Calculated properties

At the PBEsol+DMFT level, Pd3Sn (Fm-3m) shows a coefficient of the T-linear term in the electronic heat capacity of 3.400 mJ/(mol K²).
According to PBEsol+DMFT, TiHfSb (I4/mmm) has a coefficient of the T-linear term in the electronic heat capacity of 9.681 mJ/(mol K²).
At the PBEsol+DMFT level, Al<sub>2</sub>Cu<sub>2</sub>S<sub>6</sub>Zn (No. 1) shows a coefficient of the T-linear term in the electronic heat capacity of 16.47 mJ/(mol K²).
According to PBEsol+DMFT, Al<sub>2</sub>N<sub>2</sub>Ti<sub>3</sub>V (No. 164) has a coefficient of the T-linear term in the electronic heat capacity of 11.376 mJ/(mol K²).
At the PBEsol+DMFT level, S<sub>2</sub>V<sub>3</sub> (No. 139) shows a coefficient of the T-linear term in the electronic heat capacity of 8.805 mJ/(mol K²).
At the PBEsol+DMFT level, Co<sub>2</sub>FeNiZr<sub>2</sub> (No. 12) shows a coefficient of the T-linear term in the electronic heat capacity of 48.720 mJ/(mol K²).
According to PBEsol+DMFT, Ni<sub>2</sub>Si<sub>2</sub>Sr (No. 139) has a coefficient of the T-linear term in the electronic heat capacity of 7.720 mJ/(mol K²).
According to PBEsol+DMFT, PSiTi (No. 129) ([110] axis strained uniaxially by +0.5%) has a coefficient of the T-linear term in the electronic heat capacity of 2.727 mJ/(mol K²).
According to PBEsol+DMFT, GaN<sub>2</sub>NiZr<sub>4</sub> (No. 187) has a coefficient of the T-linear term in the electronic heat capacity of 18.840 mJ/(mol K²).
According to PBEsol+DMFT, AuS<sub>4</sub>V<sub>2</sub> (No. 44) has a coefficient of the T-linear term in the electronic heat capacity of 18.585 mJ/(mol K²).
According to PBEsol+DMFT, Co<sub>4</sub>Ir<sub>4</sub>W (No. 8) has a coefficient of the T-linear term in the electronic heat capacity of 34.803 mJ/(mol K²).
At the PBEsol+DMFT level, ordered Hf<sub>1.5</sub>Ti<sub>0.5</sub>BiAs (No. 164) (P-3m1 chemical order, 0% hetero-pairs) shows a coefficient of the T-linear term in the electronic heat capacity of 2.740 mJ/(mol K²).